DFT results

amorphous Nb–Ta–W–O (21.4 at.% Nb, 3.7 at.% Ta, 3.1 at.% W and 71.9 at.% O) by r2SCAN with HSE06's shift (remark: a learned potential made the glass) => calculated Tauc optical gap 4.150 eV
GaGeSe (R-3m, No. 166) by HSE06 with spin-orbit coupling where it matters, at 300 K => hole density-of-states effective mass (HSE06) 0.54 m_e